DFT results

At the r²SCAN level, In2NiY5 [Pbam, no. 55] shows a plasma frequency of 1.82 eV, a rms Fermi velocity of 2.15 ×10⁵ m/s, a resistivity times mean free path of 34.5 ×10⁻¹⁶ Ω m², a lowest plasma frequency of 1.65 eV, a highest plasma frequency of 1.92 eV and a resistivity times mean free path along best axis of 32.1 ×10⁻¹⁶ Ω m².